formula, symmetry, method, result
hexagonal intermetallic Cs2Au, P63/mmc, r2SCAN+rVV10, unit cell volume 381.6 Å³; number of formula units Z 2; volume per atom 63.60 Å³
Rb2Mg2H4ClF, I4/mmm, rVV10, cell volume (20 atoms) 323.7 Å³
monoclinic Y2Ru2Si2B, C2/m, DFT-r2SCAN, volume of the conventional unit cell 241.1 Å³; number of atoms in the cell 14
zinc-blende aluminum phosphide, F-43m, DFT-PBE, unit cell volume 167.4 Å³; number of formula units Z 4
monoclinic BaTeO2(SO4), P21, DFT-r2SCAN, unit cell volume 1101 Å³; number of atoms in the cell 72; volume per atom 15.29 Å³
orthorhombic hafnium chromium boride HfCrB4, Cmmm, DFT-PBE, cell volume 214.1 Å³; number of atoms in the cell 24
Ac3CoO6, Cmc21, r2SCAN+U, unit cell volume 696.8 Å³; number of formula units Z 4; volume per atom 17.42 Å³
tetragonal In4PAsSb2, I-42m, DFT-r2SCAN, cell volume V (32 atoms) 990.6 Å³; volume per atom 30.96 Å³
monoclinic Bi2YS4I, C2/m, DFT-PBEsol, conventional cell volume 404.3 Å³; number of formula units Z 2
hexagonal intermetallic CoNi3, P-6m2, CHGNet 0.3.0 (machine-learned potential), unit cell volume 43.15 Å³; number of atoms in the cell 4; volume per atom 10.79 Å³
rhombohedral Sr2N (strontium subnitride), R-3m, DFT-PBEsol, "unit-cell volume (hexagonal axes, Z = 3) 258.2 Å³"
monoclinic hafnium gallium germanide Hf2GaGe, P21/m, DFT-r2SCAN, unit-cell volume (Z = 2) 145.6 Å³
rhombohedral ZnSiN2 (zinc silicon nitride), R3m, PBE+D3(BJ), unit cell volume (hexagonal axes) 126.2 Å³; number of formula units Z 3
chromium gallium carbide MAX phase, -, optPBE-vdW, volume of the conventional unit cell 89.83 Å³; number of atoms in the cell 8
rhombohedral lithium cadmium nitride Li4CdN2, R-3m, PBEsol+U, "volume of the conventional unit cell (hexagonal axes, 21 atoms) 228.9 Å³; volume per atom 10.90 Å³"
tetragonal cesium nickel oxide Cs2NiO2, I4/mmm, DFT-r2SCAN, cell volume V (Z = 2) 263.0 Å³